Computed values

[r2SCAN] Au1 Cs1 O2 [Cmcm, orthorhombic]: density = 6.09 g/cm3, energy relative to competing phases = -102 meV per atom, atomisation energy per atom = 3.34 eV/atom
[PBEsol] Co1 Ir1 [P4/mmm, tetragonal]: density = 17.15 g/cm3, DOS(EF) = 1.16 per eV per atom
[r2SCAN] α-ThSi2-type LaGe2 [I41/amd]: density = 6.52 g/cm3, energy relative to competing phases = 14 meV per atom, atomisation energy per atom = 4.64 eV/atom, DOS(EF) = 0.39 per eV per atom; vs experiment: density 7.059 g/cm³ (α-ThSi2 type, pycnometric)
[r2SCAN] double perovskite Ba2CaTeO6: density = 6.01 g/cm3, energy relative to competing phases = -103 meV per atom, atomisation energy per atom = 5.18 eV/atom; vs experiment: density 6.04 g/cm³ (perovskite-type, X-ray density)
[r²SCAN+rVV10] Cl1 F2 Hg1 Rb1 [C2/m, monoclinic]: density = 5.51 g/cm3, energy relative to competing phases = 58 meV per atom, atomisation energy per atom = 2.84 eV/atom
[r²SCAN+rVV10] Cs1 Mn2 S1 Sb1 [I4mm, tetragonal]: density = 4.86 g/cm3, energy relative to competing phases = -18 meV per atom, atomisation energy per atom = 3.55 eV/atom
[r2SCAN] Ir2 Mn1 Rh1 Si2 [Pm, monoclinic]: density = 11.97 g/cm3, atomisation energy per atom = 6.06 eV/atom, DOS(EF) = 0.414 per eV per atom
[r2SCAN] C2 N2 Ti3 V1 [R-3m, rhombohedral]: density = 5.40 g/cm3, energy relative to competing phases = 20 meV per atom, atomisation energy per atom = 6.81 eV/atom, DOS(EF) = 0.41 per eV per atom
[r2SCAN] Mo3 Rh1 [Pm-3n, cubic]: density = 10.67 g/cm3, energy relative to competing phases = 111 meV per atom, atomisation energy per atom = 5.57 eV/atom, DOS(EF) = 1.31 per eV per atom
[PBEsol] Ag1 Al3 [I4/mmm, tetragonal]: density = 4.768 g/cm3, mean distance to the closest neighbouring atom = 2.853 angstrom, lattice parameter along the a axis = 4.038 angstrom, unit cell dimension c = 8.066 angstrom, ⟨d⟩ from the Ag site to its 12 NNs = 2.854 angstrom
[r2SCAN] KNO3 [P6322]: density = 1.94 g/cm3, energy relative to competing phases = 28 meV per atom, atomisation energy per atom = 3.86 eV/atom; vs experiment: KNO3 (Pnma): density 2.1 g/cm³ (298 K), cohesive energy 1804.1 kJ/mol (298 K)
[r2SCAN] Mg6Ni23 [Fm-3m]: density = 6.93 g/cm3, energy relative to competing phases = 56 meV per atom, atomisation energy per atom = 4.09 eV/atom, DOS(EF) = 0.98 per eV per atom
[r²SCAN+rVV10] K2 O2 Pd1 [Immm, orthorhombic]: density = 4.56 g/cm3, energy relative to competing phases = -88 meV per atom, atomisation energy per atom = 3.63 eV/atom; vs experiment: density 4.436 g/cm³ (X-ray density, X-ray diffraction)
[r2SCAN] Cu3 Si1 [Pm-3m, cubic]: density = 7.81 g/cm3, atomisation energy per atom = 4.13 eV/atom, DOS(EF) = 0.269 per eV per atom
[r2SCAN] CsGaS2-mC16: density = 3.51 g/cm3, atomisation energy per atom = 3.61 eV/atom
[PBEsol] Ga2 Pd2 Sr1 [I4/mmm, tetragonal]: density = 7.46 g/cm3, DOS(EF) = 0.59 per eV per atom